With PBE, we obtain for Sc3FeC4 in Immm a cell volume V of 178.0 Å³ and a number of atoms in the cell of 16.